1. Ti2ZrVGe2 [P-4m2], (001)-plane biaxial strain: -1.5%: PBEsol atomic volume 16.0 A^3/atom